Calculated properties

Sc6SbSe3 [P2_1/m]
functional: r²SCAN
volume of the unit cell: 447.4 Å³
number of formula units Z: 2

TiTaC2 [P4/mmm]
functional: SevenNet-0 (machine-learned potential)
volume of the unit cell (4 atoms): 43.05 Å³

TiNbCSi [R3m]
functional: LDA
volume of the unit cell (hexagonal axes): 157.6 Å³
number of atoms in the cell: 12
volume per atom: 13.13 Å³

Ba2Mn4Pb3Ge [Amm2]
functional: r²SCAN
remark: not the ground state
volume of the unit cell (Z = 2): 545.3 Å³

CaY4Rh5 [P4/mmm]
functional: GGA-PBEsol
volume of the unit cell (10 atoms): 193.4 Å³

ScPdCuSi2 [I-4m2]
functional: r²SCAN
volume of the unit cell (10 atoms): 152.7 Å³

CuVSSe [Pmm2]
functional: GGA-PBEsol
volume of the unit cell: 78.16 Å³
number of atoms in the cell: 4
volume per atom: 19.54 Å³

SrIrSi [P4/nmm]
functional: MACE-MPA-0 (machine-learned potential)
remark: doubtful: it relaxed to a cell whose proportions differ from the given one's by over 8%
volume of the unit cell (6 atoms): 140.1 Å³

InS [I4/mcm]
functional: r²SCAN
volume of the unit cell (Z = 8): 410.0 Å³
volume per atom: 25.63 Å³

tetrahedrite Cu12Sb4S13
functional: revPBE+D3
volume of the unit cell (Z = 2): 1036 Å³

Ca4SeTe3 [Cmmm]
functional: HSE
volume of the unit cell: 493.9 Å³
number of formula units Z: 2

HoIr3B2 [P6/mmm]
functional: r²SCAN
volume of the unit cell: 79.62 Å³
number of atoms in the cell: 6

wurtzite BeO
functional: GGA-PBE
volume of the unit cell: 27.93 Å³
number of atoms in the cell: 4
volume per atom: 6.983 Å³

Ru3P2 [P-3m1]
functional: r²SCAN
volume of the unit cell: 68.80 Å³
number of formula units Z: 1

In2AlAsSb2 [P3m1]
functional: PBE+D4
volume of the unit cell (6 atoms): 185.8 Å³

La4BiAs2Te [P2/m]
functional: PET-OMat-S (machine-learned potential)
volume of the unit cell (8 atoms): 259.4 Å³
volume per atom: 32.42 Å³

Ga2Al3Sb5 [Cm]
functional: HSE
volume of the unit cell: 584.2 Å³
number of atoms in the cell: 20

KYTe4 [P4/nbm]
functional: r²SCAN
volume of the unit cell (12 atoms): 413.5 Å³

Ca2AuN [Cmcm]
functional: PBEsol+D3
volume of the unit cell: 301.2 Å³
number of formula units Z: 4

ZrCuBi [P6_3/mmc]
functional: r2SCAN+rVV10
volume of the unit cell (6 atoms): 118.6 Å³

Zr3SnN [Pm-3m]
functional: r²SCAN
volume of the unit cell (Z = 1): 92.10 Å³

CrIr3Ru2 [Amm2]
functional: r²SCAN
volume of the unit cell (12 atoms): 162.7 Å³

GaNb4Te4Se4 [R3m]
functional: r2SCAN+rVV10
volume of the unit cell (hexagonal axes, Z = 3): 990.2 Å³
volume per atom: 25.39 Å³

LaNdO3 [P3m1]
functional: LDA
volume of the unit cell: 74.27 Å³
number of formula units Z: 1
volume per atom: 14.85 Å³